Simulation summary

1. fcc Au(111) on cubic Cu3VS4(110): r2SCAN+rVV10 smallest cross-interface atomic separation 2.48 angstrom, interfacial dipole 0.674 eV
2. Ta3NbOs2 (Cmmm): r2SCAN meta-GGA product of resistivity and electron mean free path along the least favourable axis 24.4 ×10⁻¹⁶ Ω m²
3. tetragonal CdSnAs2(100) with a chalcopyrite MgGeAs2(001) overlayer: r2SCAN+rVV10 with HSE06 band edges (remark: not checked against measurements) E_v(MgGeAs2) - E_v(CdSnAs2) -0.32 eV, E_c(MgGeAs2) - E_c(CdSnAs2) 1.00 eV
4. AuSi2 (Pbca), +3% shear strain between [100] and [001]: SG4 strain energy 2.380 meV/atom, shear stress τ 1.501 GPa
5. BaPbF6 (R-3), V_F, in the growth regime where the defect forms most readily: r2SCAN with HSE06 band edges formation energy E_f of the defect with charge +1 for a Fermi level at the top of the valence band -2.09 eV, formation energy E_f of the defect with charge 0 for a Fermi level at the top of the valence band 1.66 eV, formation energy E_f of the defect with charge -1 for a Fermi level at the top of the valence band 5.63 eV
6. ThSe3 (P21/m): r2SCAN+rVV10 (remark: without LO-TO splitting) highest Γ-point phonon frequency 288 cm⁻¹
7. Ba2Ag5Ga5 (Amm2): r2SCAN meta-GGA Ga 4p orbital occupancy per atom 2.6, centre of gravity of the occupied Ga 4p states with respect to the Fermi energy -3.11 eV
8. TaMo2AlB8 (P6/mmm): PET-OMAD-S (machine-learned potential) formation energy -0.37 eV per atom
9. Sn2ClF3 (P213): r2SCAN meta-GGA F 2p orbital occupancy per atom 5.6, occupied F 2p band centre relative to the VBM -4.41 eV
10. Sn2Si4C3Ge3 (Pmm2), (010) biaxial strain, ε_∥ = +2%, ε_⊥ = 0: HSE06 hybrid DFT computed energy band gap 0.47 eV
11. Y3Zr3NiTe2 (P-62m): r2SCAN meta-GGA Re(ε) at 633 nm 2.5, imaginary relative permittivity (2nk) at 633 nm 18
12. LiPd2AgH2 (Cmmm): r2SCAN meta-GGA Pd 4d contribution to N(E_F) in states per eV per Pd atom 0.12, Ag 4d contribution to N(E_F) in states per eV per Ag atom 0.035, H 1s contribution to N(E_F) in states per eV per H atom 0.057
13. Na3MnRh3S8 (R-3m): r2SCAN meta-GGA electron eff. mass (ab plane) 0.74 mₑ, electron effective mass along the c axis 1.2 mₑ
14. AgMg2InSe4 (Cm), Mg on In's site: HSE06 hybrid DFT (remark: further charges may be stable) acceptor level (0/−1) above E_v 0.39 eV, acceptor level (0/−1) below E_c 0.77 eV
15. Nb3Mo(PO4)6 (R3): r2SCAN+U Bader partial charge averaged over Nb sites 3.03 e, Bader partial charge averaged over Mo sites 2.19 e, Bader partial charge averaged over P sites 3.92 e, Bader partial charge averaged over O sites -1.45 e
16. fcc Pd(110) on cubic BAs(110): r2SCAN+rVV10 smallest cross-interface atomic separation 2.07 angstrom, interfacial dipole -0.280 eV
17. CH5NS2 (Pc), at 4 GPa: HSE06+D3 computed energy band gap 2.22 eV
18. AgAlO2 (Pna21): DFT-LDA (remark: doubtful: it includes the strain energy of another functional's geometry) formation energy -2.05 eV per atom
19. Li5NiMn2O8 (C2/m): HSE06 hybrid DFT maximum absolute local magnetic moment on Mn (atomic-sphere integration) 2.63 μB, maximum absolute local magnetic moment on Ni (atomic-sphere integration) 0.95 μB
20. Ba2BiHfO6 (I4/m): r2SCAN meta-GGA Re(ε) at 633 nm 5.2, imaginary relative permittivity (2nk) at 633 nm 0.71
21. SeO3 (P-42_1c), at a pressure of 2 GPa: r2SCAN+D3(BJ) computed minimum direct energy gap 3.018 eV
22. ScAl3 (R-3m): r2SCAN meta-GGA computed energy band gap 0.00 eV
23. Ru2ZrIn (Fm-3m): r2SCAN meta-GGA Bader partial charge averaged over Ru sites -0.97 e, Bader partial charge averaged over Zr sites 1.59 e, Bader partial charge averaged over In sites 0.36 e
24. BaMg3GeN4 (Cm): HSE06 hybrid DFT computed smallest valence-to-conduction band separation at the same k-point 2.72 eV, computed band gap with SOC 2.72 eV